First-principles data

| Formula | Method | Remark | Total thermal conductivity at 300 K [W m-1 K-1] | Electronic thermal conductivity at 300 K [W m-1 K-1] | Vibrational thermal conductivity κ_vib (300 K) [W m-1 K-1] |
|---|---|---|---|---|---|
| amorphous Ni54Si27Zr19 | r2SCAN | a learned potential made the glass; this method failed its lab check | 4.26 | 3.59 | 0.67 |
| amorphous Zr₆₁Y₃₉ | r2SCAN | a learned potential made the glass; some cells are partly ordered; this method failed its lab check | 4.36 | 3.84 | 0.52 |